Simulation summary

| crystal | symmetry | case | functional | remark | result |
|---|---|---|---|---|---|
| strontium zirconium titanium oxide SrZrTi2O7 | C2, No. 5 | in the unit cell of CaZrTi2O7 | revTPSS | - | m_h* (harmonic average over directions) 1.706 m0 |
| LaPd2GaGe | P4/nmm | - | DFT-r2SCAN | - | partial DOS of La 5d states at E_F per eV and La atom 0.96; partial DOS of La 4f states at E_F per eV and La atom 0.096; partial DOS of Pd 4d states at E_F per eV and Pd atom 0.33; partial DOS of Ga 4s states at E_F per eV and Ga atom 0.033; partial DOS of Ga 4p states at E_F per eV and Ga atom 0.61; partial DOS of Ge 4s states at E_F per eV and Ge atom 0.063 |
| MgNi4Pt intermetallic | F-43m, No. 216 | (331)-oriented surface | DFT-r2SCAN | - | surface energy per unit area 1.89 J m⁻² |
| RbNbSBr4 | C2, No. 5 | - | DFT-HSE06 | - | theoretical direct gap E_g^dir 2.83 eV; theoretical fundamental gap including spin–orbit effects 2.67 eV |
| MgLi2SiTe4 | I-42m | -2% uniaxial strain along [100] | DFT-PBEsol | without LO-TO splitting | ω_max(Γ) 383 1/cm |
| lutetium yttrium oxide LuYO3 | C2, No. 5 | (11-1)-oriented surface, LuO3-terminated, with Lu2YO3 beneath, from the bulk band edges | DFT-r2SCAN | - | E_vac − E_VBM 5.24 eV |
| NiSc2O5 | Cmcm | - | r²SCAN+U | - | theoretical band gap E_g 0.00 eV |
| Pt3Sn intermetallic | Fm-3m, No. 225 | - | TM | - | theoretical band gap E_g 0.00 eV |
| ScI3 | - | Lu substituting for Sc in a sheet, 1 in 8 | DFT-HSE06 | - | energy of substitution -0.40 eV |
| lithium indium molybdenum oxide LiInMo3O8 | P3m1, No. 156 | 300 K | r²SCAN+U | - | a-axis phonon thermal conductivity κ_ph 19 W m-1 K-1; phonon thermal conductivity along b 19 W m-1 K-1; c-axis phonon thermal conductivity k_ph 10 W m-1 K-1 |
| C8H7Cl4N2O2 | P2_1/m, No. 11 | - | r²SCAN+D3(BJ) | - | DOS within ~0.4 eV of E_F 0.058 states/eV per atom |
| Fe6RhPt | P4/mmm | - | DFT-r2SCAN | - | 3d orbital population per Fe atom (occupied states) 6.7; occupied Fe 3d band center relative to the Fermi level -2.96 eV; 4d orbital population per Rh atom (occupied states) 8.4; occupied Rh 4d band center relative to the Fermi level -3.42 eV; 5d orbital population per Pt atom (occupied states) 9.0; occupied Pt 5d band center relative to the Fermi level -4.50 eV |
| lanthanum manganese aluminum silicide La3MnAl3Si2 | P-62m, No. 189 | - | DFT-r2SCAN | - | magnitude of the Mn quadrupole coupling constant 29.6 MHz; highest ν_NQR(Mn) 8.88 MHz; principal EFG component V_zz at the Al site -1.76 ×10²¹ V/m²; electric field gradient asymmetry η at the aluminum nucleus 0.03; magnitude of the Al quadrupole coupling constant 6.23 MHz; highest ν_NQR(Al) 1.87 MHz |
| Ta2Sn | I4/mmm | - | DFT-r2SCAN | - | ε_1 at 633 nm 7.0; imaginary permittivity ε″ at 633 nm 23 |
| V6FeIn intermetallic | Pm-3, No. 200 | - | DFT-r2SCAN | - | interband ε_2 at 3 eV 18; interband ε_2 at 5 eV 7.7 |
| Cs3Mg2PaS6 | C2/m | - | r²SCAN+rVV10 | - | convex hull distance ΔE_hull 19 meV per atom; cohesive energy (E_coh) 4.29 eV atom⁻¹; density ρ 4.52 g/cc; formation enthalpy with spin-orbit coupling -1.694 eV atom⁻¹ |
| CH4LiN3 | P21/c | at 300 K | r²SCAN+rVV10 | - | third-order anharmonic force in classically sampled thermal configurations as a percent of the harmonic force 15 |
| Cd7ZnTe8 | F-43m | - | r²SCAN+rVV10 | - | magnetic moment per atom 0.00 μB per atom |
| K2Mn2C12O12·2H2O | P21/c | neutral Mn vacancy, Mn-rich | r²SCAN+rVV10 | - | unrelaxed formation energy E_f 5.85 eV; change in net magnetisation 3 μB |
| CuAu-ordered CuAlSe2 | - | electrons | HSE06 with spin–orbit coupling | - | largest ratio of power factor to scattering time at room temperature 2.6 ×10¹⁰ W/(m K² s); largest ratio of power factor to scattering time at 600 K 11 ×10¹⁰ W/(m K² s); largest ratio of power factor to scattering time at 900 K 29 ×10¹⁰ W/(m K² s) |
| HgZn3S3Te | R3m | neutral S vacancy (site 3 of 3), 32-atom cell | DFT-r2SCAN | - | avg. 1NN radial relaxation around the defect (+ outward, − inward) -0.251 Å; maximum displacement of a host atom from its unrelaxed position 0.689 Å |
| PdTi3S6 | P-31c | - | DFT-r2SCAN | - | atomic volume 18.1 Å³ per atom |
| Mg6BiSbN2 | Fm-3m, No. 225 | - | r²SCAN+rVV10 | - | magnetic moment per atom 0.00 μB per atom |
| Fm-3m LiF(100) on I23 Bi12SiO20(110) | - | - | r²SCAN+rVV10 | - | interface separation energy 0.372 J m⁻²; shortest interatomic distance across the interface 2.00 Å; dipole potential step across the interface 0.0123 eV |